{"compound": "Mn5GaSe8", "space_group": "F-43m", "method": "r2SCAN", "phonon entropy Sph(50 K) [J/(mol K)]": 66, "phonon entropy Sph(100 K) [J/(mol K)]": 193, "phonon entropy Sph(200 K) [J/(mol K)]": 391, "phonon entropy Sph(298 K) [J/(mol K)]": 519, "phonon entropy Sph(600 K) [J/(mol K)]": 759, "phonon entropy Sph(1000 K) [J/(mol K)]": 935}
{"compound": "Sr8Fe2Ru2O13", "space_group": "C2/m", "method": "r2SCAN+U", "phonon entropy Sph(50 K) [J/(mol K)]": 40, "phonon entropy Sph(100 K) [J/(mol K)]": 165, "phonon entropy Sph(200 K) [J/(mol K)]": 418, "phonon entropy Sph(298 K) [J/(mol K)]": 615, "phonon entropy Sph(600 K) [J/(mol K)]": 1010, "phonon entropy Sph(1000 K) [J/(mol K)]": 1320}